First-principles data

Hg8SeS3Te4 (#5) by r²SCAN -> unit cell volume 993.3 Å³, number of atoms in the cell 32, volume per atom 31.04 Å³
InGa5NP4As (R3) by r²SCAN -> unit cell volume (hexagonal axes, 36 atoms) 709.6 Å³, volume per atom 19.71 Å³